| compound | symmetry | theory | result |
|---|---|---|---|
| CdHg3Te4 | P-43m | PBEsol | unit cell volume 275.4 Å³; number of atoms in the cell 8 |
| MgTi₃N₄ | Pm-3m | r2SCAN | unit-cell volume 75.84 Å³; number of formula units Z 1 |
| Mo₂WPt₆Cu₃ | Cmmm | EAM (force field) | volume of the unit cell (24 atoms) 347.4 Å³ |
| In₅PAs₂Sb₂ | Imm2 | PET-OMat-S (machine-learned potential) | unit cell volume 631.2 Å³; number of formula units Z 2 |
| TaWSi2C4 | P3m1 | MS-PBEl | unit cell volume 95.71 Å³; number of atoms in the cell 8 |
| ZnGeAsP | I2₁2₁2₁ | r2SCAN | unit cell volume 338.9 Å³; number of formula units Z 4 |
| Ti₂Sn | P6₃/mmc | LDA | unit cell volume 102.6 Å³; number of formula units Z 2 |
| LaPt₃B | P4mm | r2SCAN | cell volume V 83.75 Å³; number of atoms in the cell 5 |
| Al₄NP₂As | Pmm2 | SevenNet-l3i5 (machine-learned potential) | unit cell volume (Z = 1) 144.1 Å³ |
| Sn₃InO | Cmcm | PBEsol | volume of the conventional unit cell 439.3 Å³; number of atoms in the cell 20 |
| Li₃AuSe₂ | Ibam | r2SCAN | unit cell volume (Z = 4) 468.7 Å³; volume per atom 19.53 Å³ |
| Sc₄TiO₈ | C2/m | r2SCAN | unit cell volume 316.3 Å³; number of atoms in the cell 26 |
| Cu₂FeSiSe₄ | I-42m | r2SCAN | unit cell volume 336.8 Å³; number of formula units Z 2; volume per atom 21.05 Å³ |
| ZrIrP | P-62m | PET-MAD-S 1.6 (machine-learned potential) | unit cell volume (Z = 3) 139.4 Å³; volume per atom 15.49 Å³ |
| Mo₆PtAl | Pm-3 | EAM (force field) | unit cell volume (8 atoms) 129.8 Å³; volume per atom 16.23 Å³ |
| CeLuPaO₆ | P-3m1 | r2SCAN+U | unit-cell volume 238.7 Å³; number of formula units Z 2 |
| SrPbBaBN3 | I4/mmm | PET-MAD-S 1.6 (machine-learned potential) | conventional cell volume 523.6 Å³; number of atoms in the cell 28; volume per atom 18.70 Å³ |
| GdAg₉Au₁₇ | Cm | r2SCAN | cell volume (Z = 2) 962.8 Å³ |
| MgCu₂Sn | Fm-3m | LDA | unit cell volume (16 atoms) 242.3 Å³; volume per atom 15.14 Å³ |
| CsInI₃ | Pm-3m | r2SCAN+rVV10 | unit cell volume (Z = 1) 220.2 Å³ |
| rutile NiF₂ | - | MACE-MPA-0 (machine-learned potential) | cell volume 68.01 Å³; number of formula units Z 2; volume per atom 11.34 Å³ |
| Sc2Ni4Al3 | Cmce | r2SCAN | unit cell volume (Z = 4) 515.9 Å³; volume per atom 14.33 Å³ |
| KNa2Au3AsP | R3m | r2SCAN | cell volume (hexagonal axes, Z = 3) 571.9 Å³ |
| rock-salt SnSe | - | RPBE | unit cell volume 229.9 Å³; number of formula units Z 4; volume per atom 28.74 Å³ |
| BaZn2 | P6/mmm | r2SCAN | unit cell volume (Z = 1) 84.50 Å³ |
| InAlB2N4 | Pm | PET-MAD-S 1.6 (machine-learned potential) | volume of the unit cell 72.15 Å³; number of atoms in the cell 8 |
| BeCo2Al6O12 | R-3m | r2SCAN+U | unit-cell volume (hexagonal axes, Z = 6) 1143 Å³; volume per atom 9.070 Å³ |
| half-Heusler ScRhTe | - | r2SCAN | unit cell volume 247.2 Å³; number of formula units Z 4 |
| ZrGeO₄ | I4₁/amd | r2SCAN+rVV10 | cell volume 281.0 Å³; number of formula units Z 4 |
| InAl₅Sb₆ | P3m1 | PET-OMAD-S (machine-learned potential) | volume of the conventional unit cell (12 atoms) 359.4 Å³ |
| BeZn₃Te₄ | P-43m | r2SCAN+D3(BJ)-ATM | unit cell volume 213.0 Å³; number of atoms in the cell 8 |
| Nb₂P₃ | C2/m | PBEsol | unit cell volume 338.0 Å³; number of formula units Z 4; volume per atom 16.90 Å³ |